composition	conventional cell volume (measured)
Li3Sb (β, BiF3 type, Fm-3m, Z = 4, low-temperature phase, below 923 K)	283.9 Å³, or 17.74 Å³ per atom